Crystal  Space group  Theory  Result
Mo₂V₄O₁₃  No. 1  r²SCAN+U and HSE06  electronic permittivity 5.18; ionic permittivity 6.71; refractive index 2.28; birefringence 0.288; reflectance below the gap 0.152; electronic polarisability 32.7 Å³ per formula unit
HfBa₂O₂S₂  No. 139  HSE06  electronic permittivity 4.75; refractive index 2.18; birefringence 0.036; reflectance below the gap 0.138; electronic polarisability 19.5 Å³ per formula unit